Computed values

compound; space group; case; functional; remark; result
ThSbTe; P4/nmm; -; r2SCAN+rVV10; -; states at Fermi level with spin-orbit coupling 0.42 per eV per atom
Pd12W; Im-3; Au_Pd, substituted fraction x = 1/24; r2SCAN meta-GGA; -; substitution energy -0.09 eV
Cu2Rb2Te4Zr; C222; -; r2SCAN+rVV10; -; "shear modulus 16 GPa; Young's modulus 41 GPa"
CsIO6Pb; P312; -; revPBE0; -; calculated smallest direct gap 3.929 eV
AuY5; C2/m; -; r2SCAN meta-GGA; -; "elastic constant (C44) 32.7 GPa; elastic constant (C55) 26.2 GPa; elastic constant (C66) 31.3 GPa; elastic constant (C15) -4.1 GPa; elastic constant (C25) -4.2 GPa; elastic constant (C35) 9.4 GPa"
CaN2OW (010); Pmc2_1; O-terminated, with Ca beneath; r2SCAN meta-GGA; -; tensile surface stress averaged over directions 1.4 N/m
AsMoP2Ta2; Amm2; -; HSE06 hybrid DFT; doubtful: it includes the strain energy of another functional's geometry; energy of formation -0.82 eV per atom
FeLi24Nb7O32; R3m; -; r2SCAN meta-GGA; -; calculated band gap 2.20 eV
CrNiPPt4; P4/mmm; -; r2SCAN meta-GGA; -; volume 14.4 Å³ per atom
Br6VZr; P-31m; -; r2SCAN+U+rVV10; -; "electron mass (in the ab plane) 13 m_e; electron mass (along c) 0.61 m_e"
IrLaSn2; Cmcm; -; r2SCAN meta-GGA; -; "electrons per atom (filled shells, La 5d) 2.1; band centre from the Fermi level (filled shells, La 5d) -2.28 eV; electrons per atom (filled shells, La 4f) 0.2; band centre from the Fermi level (filled shells, La 4f) -1.57 eV; electrons per atom (filled shells, Ir 5d) 8.2; band centre from the Fermi level (filled shells, Ir 5d) -2.58 eV"
cubic AlSb (110); -; -; the study of adsorption in HSE06 (starting from r2SCAN's structures); -; adsorption energy of C by HSE06 4.22 eV
O3Rb3Tl; P2_1/c; -; r2SCAN+rVV10; -; net moment 0.00 μB per atom
hexagonal PtSn (10-10) deposited on cubic calcium fluoride (111); -; -; r2SCAN+rVV10; this method failed a lab check: work of separation; work of separation 0.279 J/m²
CuLiO2Sr; P-4m2; 2/2 superlattice; rSCAN; -; hole mass (harmonic mean over directions) 1.195 m_e
FrMgFeF6; Imma; -; r2SCAN+U; -; "field gradient Vzz (Fr) 1.78 ×10²¹ V/m²; field gradient's asymmetry (Fr) 0.04; field gradient Vzz (Mg) -1.39 ×10²¹ V/m²; field gradient's asymmetry (Mg) 0.02; quadrupole coupling size (Mg) 6.70 MHz; highest NQR line (Mg) 2.01 MHz"
Ag6BaV; P4/nmm; -; r2SCAN meta-GGA; -; energy of formation -0.06 eV per atom
BaIn2Pd2; I4/mmm; -; r2SCAN meta-GGA; -; "unscreened plasma energy of free electrons 4.57 eV; least unscreened plasma energy over polarisations 4.05 eV; lowest plasmon 9.49 eV; plasmonic quality −ε1/ε2 at 633 nm 1.4; sunlight absorbed by an opaque piece 36 %; daylight through a 10 nm film 54 %"
ordered KBr0.2Cl0.8; R-3m; -; r2SCAN+rVV10; -; "electron density of states mass 0.43 m_e; effective density of conduction states at 300 K 7.1e+18 per cm³; distance to the next conduction band 0.44 eV; hole mass 4.3 m_e; hole density of states mass 5.5 m_e; effective density of valence states at 300 K 3.3e+20 per cm³"
RuTa2Ti; I4/mmm; -; r2SCAN meta-GGA; -; mean interband ε2 from 800 to 2500 nm 35
V11Fe; C2/m; neutral V vacancy (site 4 of 5), 24-atom cell; HSE06 hybrid DFT; -; density of states within about 0.4 eV of the Fermi level 1.021 states/eV per atom
PtRhTaZn; I-4m2; -; r2SCAN meta-GGA; -; "nearest neighbours (Rh–Zn) 2.73 Å; nearest neighbours (Ta–Pt) 2.73 Å; nearest neighbours (Ta–Rh) 2.73 Å"
MgHfF6; R-3; electrons; HSE06 + spin-orbit coupling; -; "Seebeck coefficient at 900 K (doping 1e+18 per cm³) -861 μV/K; Seebeck coefficient at 900 K (doping 1e+19 per cm³) -663 μV/K"
Cs2Se3; Cmc2_1; -; r2SCAN+rVV10 shifted to the HSE06 gap; -; "calculated onset above band gap 0.12 eV; onset of direct absorption at 10 per μm 2.48 eV; direct absorption at 589 nm 5.8 per μm; efficiency of an ideal solar cell 0.5 μm thick by direct absorption 25.0 %"